First-principles data

We ran r²SCAN on orthorhombic ZnCo2Ge2 (#59) and found that its formation energy is -0.02 eV per atom.